Calculated properties

1. CoC4N2H4Cl2 (Cmmm, no. 65): r2SCAN+rVV10 bandgap pressure coefficient αP -41.2 meV/GPa, calculated derivative of the band gap with respect to ln V 1.05 eV, calculated change in the smallest direct energy gap per unit volumetric strain 1.05 eV, d(log moment)/d(log volume) -0.03, bulk modulus B 25.6 GPa
2. MgP4 (P41212, no. 92): DFT-r2SCAN bandgap pressure coefficient αP -18.1 meV/GPa, calculated derivative of the band gap with respect to ln V 1.14 eV, calculated change in the smallest direct energy gap per unit volumetric strain 1.37 eV, bulk modulus B 63.1 GPa
3. clinopyroxene CaCoGe2O6: r2SCAN+U bandgap pressure coefficient αP -8.7 meV/GPa, calculated derivative of the band gap with respect to ln V 0.91 eV, calculated change in the smallest direct energy gap per unit volumetric strain 0.91 eV, d(log moment)/d(log volume) 0.01, bulk modulus B 105 GPa
4. CaY2RhO6 (P21/c, no. 14): DFT-r2SCAN bandgap pressure coefficient αP -17.8 meV/GPa, calculated derivative of the band gap with respect to ln V 2.65 eV, calculated change in the smallest direct energy gap per unit volumetric strain 1.50 eV, d(log moment)/d(log volume) 0.12, bulk modulus B 148 GPa
5. C18H48Ge4Si (R3, no. 146): r2SCAN+rVV10 bandgap pressure coefficient αP 162 meV/GPa, calculated derivative of the band gap with respect to ln V -1.63 eV, calculated change in the smallest direct energy gap per unit volumetric strain -1.94 eV, bulk modulus B 10.1 GPa
6. AlPO4 (I-4, no. 82): DFT-r2SCAN bandgap pressure coefficient αP 173 meV/GPa, calculated derivative of the band gap with respect to ln V -3.50 eV, calculated change in the smallest direct energy gap per unit volumetric strain -3.50 eV, bulk modulus B 20.3 GPa [measured: AlPO4 (berlinite, P3121): bulk modulus 36 GPa (single crystal, isothermal, K' assumed 4, diamond anvil cell XRD)]
7. BaTi4O6 (Pmm2): r2SCAN+U bandgap pressure coefficient αP -11.9 meV/GPa, calculated derivative of the band gap with respect to ln V 2.08 eV, calculated change in the smallest direct energy gap per unit volumetric strain 1.47 eV, d(log moment)/d(log volume) 1.77, bulk modulus B 174 GPa
8. Ba5OSe4 (I4, no. 79): r2SCAN+rVV10 bandgap pressure coefficient αP -32.9 meV/GPa, calculated derivative of the band gap with respect to ln V 1.29 eV, calculated change in the smallest direct energy gap per unit volumetric strain 1.28 eV, bulk modulus B 39.3 GPa
9. Ba3V2Se3S4 (P63, no. 173): r2SCAN+rVV10 bandgap pressure coefficient αP -28.5 meV/GPa, calculated derivative of the band gap with respect to ln V 1.02 eV, calculated change in the smallest direct energy gap per unit volumetric strain 0.72 eV, d(log moment)/d(log volume) 0.09, bulk modulus B 36.0 GPa
10. CaGeF4 (Amm2, no. 38): DFT-r2SCAN bandgap pressure coefficient αP -34.3 meV/GPa, calculated derivative of the band gap with respect to ln V 2.25 eV, calculated change in the smallest direct energy gap per unit volumetric strain -0.60 eV, bulk modulus B 65.6 GPa
11. CaAgRhF6 (P42nm, no. 102): DFT-r2SCAN bandgap pressure coefficient αP -9.9 meV/GPa, calculated derivative of the band gap with respect to ln V 0.74 eV, calculated change in the smallest direct energy gap per unit volumetric strain 0.74 eV, bulk modulus B 75.3 GPa
12. hexagonal BaBr2: r2SCAN+rVV10 bandgap pressure coefficient αP -45.1 meV/GPa, calculated derivative of the band gap with respect to ln V 1.50 eV, calculated change in the smallest direct energy gap per unit volumetric strain 1.50 eV, bulk modulus B 33.2 GPa [measured: BaBr2 (Pnma): bulk modulus 38.6 GPa]
13. BiInWO6 (P-31c): DFT-r2SCAN bandgap pressure coefficient αP -39.9 meV/GPa, calculated derivative of the band gap with respect to ln V 5.12 eV, calculated change in the smallest direct energy gap per unit volumetric strain 5.21 eV, bulk modulus B 128 GPa
14. LiBeBO3 (P-1): DFT-r2SCAN bandgap pressure coefficient αP 85.7 meV/GPa, calculated derivative of the band gap with respect to ln V -7.44 eV, calculated change in the smallest direct energy gap per unit volumetric strain -6.64 eV, bulk modulus B 86.8 GPa
15. Ba9Ge4O (I4/m, no. 87): DFT-r2SCAN bandgap pressure coefficient αP 45.3 meV/GPa, calculated derivative of the band gap with respect to ln V -1.19 eV, calculated change in the smallest direct energy gap per unit volumetric strain 0.69 eV, bulk modulus B 26.3 GPa
16. Be3(PO4)2 (C2/c, no. 15): DFT-r2SCAN bandgap pressure coefficient αP 48.0 meV/GPa, calculated derivative of the band gap with respect to ln V -5.30 eV, calculated change in the smallest direct energy gap per unit volumetric strain -6.35 eV, bulk modulus B 110 GPa
17. SrMgCoF6 (P-31c): r2SCAN+U bandgap pressure coefficient αP -10.4 meV/GPa, calculated derivative of the band gap with respect to ln V 0.76 eV, calculated change in the smallest direct energy gap per unit volumetric strain 0.78 eV, d(log moment)/d(log volume) -0.01, bulk modulus B 73.3 GPa
18. CuMg2AlSe4 (I-42m, no. 121): DFT-r2SCAN bandgap pressure coefficient αP 86.2 meV/GPa, calculated derivative of the band gap with respect to ln V -5.04 eV, calculated change in the smallest direct energy gap per unit volumetric strain -5.04 eV, bulk modulus B 58.4 GPa
19. Na3Ga(HPO4)(PO4)(OH) (C2/m): DFT-r2SCAN bandgap pressure coefficient αP 82.0 meV/GPa, calculated derivative of the band gap with respect to ln V -5.21 eV, calculated change in the smallest direct energy gap per unit volumetric strain -5.28 eV, bulk modulus B 63.5 GPa
20. SrPt2S4 (P21/m, no. 11): DFT-r2SCAN bandgap pressure coefficient αP -17.8 meV/GPa, calculated derivative of the band gap with respect to ln V 0.99 eV, calculated change in the smallest direct energy gap per unit volumetric strain 1.64 eV, bulk modulus B 55.4 GPa
21. BSF (P21/m, no. 11): r2SCAN+rVV10 bandgap pressure coefficient αP -17.7 meV/GPa, calculated derivative of the band gap with respect to ln V 0.26 eV, calculated change in the smallest direct energy gap per unit volumetric strain -0.04 eV, bulk modulus B 14.6 GPa
22. Na3Cr(PO4)2 (C2/m): r2SCAN+U bandgap pressure coefficient αP 29.1 meV/GPa, calculated derivative of the band gap with respect to ln V -2.63 eV, calculated change in the smallest direct energy gap per unit volumetric strain -2.61 eV, d(log moment)/d(log volume) 0.07, bulk modulus B 90.3 GPa
23. Hf2ZrAu4Sn4 (I-42m, no. 121): DFT-r2SCAN bandgap pressure coefficient αP 8.1 meV/GPa, calculated derivative of the band gap with respect to ln V -0.86 eV, calculated change in the smallest direct energy gap per unit volumetric strain -0.23 eV, bulk modulus B 105 GPa
24. AlCr2VO6 (R3, no. 146): r2SCAN+U bandgap pressure coefficient αP -4.1 meV/GPa, calculated derivative of the band gap with respect to ln V 0.97 eV, calculated change in the smallest direct energy gap per unit volumetric strain 0.87 eV, d(log moment)/d(log volume) 0.26, bulk modulus B 236 GPa